| Crystal | Space group | Functional | Result |
|---|---|---|---|
| ZnMgHgS2Se | Pm, #6 | MACE-MPA-0+D3(BJ) (machine-learned potential) | formation energy -0.8 eV atom⁻¹ |
| Ga2IrSc8 | C2/m, #12 | r2SCAN | d(log moment)/d(log volume) 0.61; bulk modulus under hydrostatic loading 76.5 GPa |